DFT results

monoclinic C3H6NSb (space group C2/c) was studied in MACE-MPA-0+D3(BJ) (machine-learned potential), where its unit-cell volume equals 1105 Å³ and its number of atoms in the cell equals 88.